Calculated properties

Q: What does r²SCAN + SOC give for TiNbV (space group P4/nmm, no. 129)?
A: The V orbital moment for magnetization along the c axis is -0.020 μB and the V orbital moment for magnetization along the a axis is -0.021 μB.

Task: estimate the r²SCAN + SOC result for Sr2YGaCr2O7 (space group Ima2, no. 46).
Answer: Cr orbital moment for magnetization along the a axis -0.025 μB

Q: What does r²SCAN + SOC give for VMn4Co10Ge5 (space group R-3m)?
A: The V orbital moment for magnetization along the c axis is 0.008 μB and the V orbital moment for magnetization along the a axis is 0.007 μB.

Q: What does r²SCAN + SOC give for NiRh4Ir (space group C2/c, no. 15)?
A: The Ni orbital moment for magnetization along the b axis is 0.049 μB.

Q: What does r²SCAN + SOC give for Zr3VTe8 (space group C2/m, no. 12)?
A: The V orbital moment for magnetization along the a axis is -0.029 μB.

Task: estimate the r²SCAN + SOC result for RuPd3Pt4 (space group I4/mmm, no. 139).
Answer: Pt orbital moment for magnetization along the a axis 0.006 μB

Q: What does r²SCAN + SOC give for VRh2Pt6 (space group C2/m, no. 12)?
A: The V orbital moment for magnetization along the b axis is 0.029 μB.

Task: estimate the r²SCAN + SOC result for VNi7As2 (space group I4/mmm, no. 139).
Answer: V orbital moment for magnetization along the c axis -0.002 μB

Task: estimate the r²SCAN + SOC result for TiCoNiPt (space group Pmmm, no. 47).
Answer: Co orbital moment for magnetization along the c axis 0.054 μB, Pt orbital moment for magnetization along the c axis 0.031 μB and Ti orbital moment for magnetization along the b axis -0.007 μB

Task: estimate the r²SCAN + SOC result for Ni2MnGe (space group P4/mmm, no. 123).
Answer: Ni orbital moment for magnetization along the a axis 0.027 μB and Ni orbital moment for magnetization along the c axis 0.037 μB

Q: What does r²SCAN + SOC give for V2CrAs4 (space group C2/m, no. 12)?
A: The V orbital moment for magnetization along the b axis is -0.009 μB.

Task: estimate the r²SCAN + SOC result for Hf4VIn3 (space group P4/mmm, no. 123).
Answer: V orbital moment for magnetization along the c axis -0.125 μB and V orbital moment for magnetization along the a axis -0.105 μB

Task: estimate the r²SCAN + SOC result for Mn2RuN (space group R3m, no. 160).
Answer: orbital magnetic moment of nitrogen with spins along [1 0.50 −0.02] -0.002 μB

Q: What does r²SCAN + SOC give for FePd4CuGa2 (space group P4/mmm, no. 123)?
A: The Pd orbital moment for magnetization along the c axis is 0.006 μB and the Pd orbital moment for magnetization along the a axis is 0.009 μB.

Q: What does r²SCAN + SOC give for VNiRhPt (space group I-4m2)?
A: The V orbital moment for magnetization along [110] is -0.004 μB.

Q: What does r²SCAN + SOC give for Mn2NiPt8 (space group C2/m)?
A: The orbital magnetic moment of manganese with spins along [0.17 0 1] is 0.030 μB, the orbital magnetic moment of nickel with spins along [0.17 0 1] is 0.020 μB, the Mn orbital moment for magnetization along the b axis is 0.033 μB and the Ni orbital moment for magnetization along the b axis is 0.029 μB.

Task: estimate the r²SCAN + SOC result for V2CrB2 (space group P4/mbm).
Answer: V orbital moment for magnetization along the c axis -0.004 μB and V orbital moment for magnetization along the a axis -0.004 μB

Task: estimate the r²SCAN + SOC result for MnV2TeO7 (space group P-1, no. 2).
Answer: orbital magnetic moment of manganese with spins along [1 −0.60 0.11] -0.003 μB, orbital magnetic moment of tellurium with spins along [1 −0.60 0.11] -0.002 μB, orbital magnetic moment of manganese with spins along [−0.13 −0.39 1] -0.002 μB and orbital magnetic moment of tellurium with spins along [−0.13 −0.39 1] -0.003 μB

Task: estimate the r²SCAN + SOC result for VPt9Sn2 (space group P4/mmm).
Answer: V orbital moment for magnetization along the c axis 0.047 μB and V orbital moment for magnetization along the a axis 0.056 μB

Q: What does r²SCAN + SOC give for ZrCoPdIn (space group F-43m, no. 216)?
A: The Co orbital moment for magnetization along the c axis is 0.060 μB, the Pd orbital moment for magnetization along the c axis is 0.007 μB, the Co orbital moment for magnetization along the a axis is 0.061 μB and the Pd orbital moment for magnetization along the a axis is 0.000 μB.

Q: What does r²SCAN + SOC give for Fe3Co (space group P4/nmm)?
A: The Co orbital moment for magnetization along the c axis is 0.066 μB and the Co orbital moment for magnetization along the a axis is 0.068 μB.

Q: What does r²SCAN + SOC give for Y3Co2Zn4 (space group C2/m, no. 12)?
A: The Co orbital moment for magnetization along the b axis is 0.076 μB.

Task: estimate the r²SCAN + SOC result for Ba2MnPtO6 (space group P-3m1, no. 164).
Answer: Mn orbital moment for magnetization along the a axis -0.026 μB

Task: estimate the r²SCAN + SOC result for FeZnSb2 (space group P-3m1, no. 164).
Answer: Fe orbital moment for magnetization along the a axis 0.086 μB